Q: What does the study of doping limits (r²SCAN, against HSE06's band edges) give for Zn2CdO3 [Cc]?
A: The n-type dopability limit below the conduction-band minimum (CBM) is -1.98 eV and the p-type pinning level E_pin − E_VBM is 0.20 eV.

Q: What does the study of doping limits (r²SCAN, against HSE06's band edges) give for Nb2YO5N [P1]?
A: The n-type dopability limit below the conduction-band minimum (CBM) is 0.52 eV and the p-type pinning level E_pin − E_VBM is 3.32 eV.

Q: What does the study of doping limits (r²SCAN, against HSE06's band edges) give for rock-salt barium monoxide [Fm-3m]?
A: The n-type dopability limit below the conduction-band minimum (CBM) is -0.73 eV and the p-type pinning level E_pin − E_VBM is 0.30 eV.

Task: estimate the the study of doping limits (r²SCAN+rVV10, against HSE06's band edges) result for SnB2O3F2 [P31m].
Answer: n-type dopability limit below the conduction-band minimum (CBM) 2.34 eV, p-type pinning level E_pin − E_VBM 1.07 eV and lesser of the p-type doping limit above EV and the n-type doping limit below EC 1.07 eV

Q: What does the study of doping limits (r²SCAN, against HSE06's band edges) give for SnCdCu2Se3S [Cm]?
A: The n-type dopability limit below the conduction-band minimum (CBM) is 0.04 eV and the p-type pinning level E_pin − E_VBM is 0.14 eV.